## Ti2FeIr2PdZnGa in I212121, +2.4% uniaxial strain along [100]
PBEsol results
longest distance from Zn to its first shell of neighbours: 3.246 Å
mean transverse strain: -1.036 %